DFT results

| formula | space group | theory | remark | result |
|---|---|---|---|---|
| ScAlMoO6 | P312 | r2SCAN+U | - | unit cell volume (9 atoms) 96.21 Å³ |
| ordered Sn0.5Ge0.5 | P6_3mc | GFN1-xTB (tight binding) | - | unit cell volume (4 atoms) 113.1 Å³ |
| BaPdO3 | P6_3mc | PBEsol+U | - | unit cell volume (Z = 2) 148.1 Å³ |
| Ir3AuBi8 | R-3 | r2SCAN+rVV10 | - | unit cell volume (hexagonal axes) 912.2 Å³; number of atoms in the cell 36; volume per atom 25.34 Å³ |
| AGS | P3m1 | B3LYP | - | unit cell volume 80.35 Å³; number of formula units Z 1 |
| HfPt2Au | I4/mmm | r2SCAN+D3(BJ)-ATM | - | unit cell volume 132.4 Å³; number of formula units Z 2; volume per atom 16.55 Å³ |
| scheelite-type calcium molybdenum oxide | - | revTPSS | - | unit cell volume (24 atoms) 312.7 Å³ |
| ZnVCrO4 | Imma | PET-OMat-S (machine-learned potential) | - | unit cell volume (28 atoms) 310.3 Å³ |
| FrAgSnCl2F4 | C2 | PET-MAD-S 1.6+D3(BJ) (machine-learned potential) | - | unit cell volume 447.3 Å³; number of atoms in the cell 18 |
| CdAlSbTe | R3m | r2SCAN+rVV10 | - | unit cell volume (hexagonal axes, Z = 6) 759.8 Å³; volume per atom 31.66 Å³ |
| ordered CdS0.25Se0.5Te0.25 | R3m | r2SCAN | - | unit cell volume (hexagonal axes) 706.5 Å³; number of atoms in the cell 24 |
| Pd3TeO6 | R3 | CHGNet 0.3.0 (machine-learned potential) | doubtful: it relaxed to a cell whose proportions differ from the given one's by over 8% | unit cell volume (hexagonal axes, Z = 3) 376.8 Å³ |
| AlSbO4 | P3121 | r2SCAN | - | unit cell volume 275.2 Å³; number of formula units Z 3; volume per atom 15.29 Å³ |
| oxovanadium(V) phosphate | P4/nmm | LDA | doubtful: it relaxed to a cell whose proportions differ from the given one's by over 8% | unit cell volume (14 atoms) 151.7 Å³ |
| ordered Hf0.8Zr0.2C | I4/m | r2SCAN | - | unit cell volume 252.2 Å³; number of atoms in the cell 20; volume per atom 12.61 Å³ |
| CaAg2Ge | R-3m | HSE06 | - | unit cell volume (hexagonal axes) 266.7 Å³; number of atoms in the cell 12 |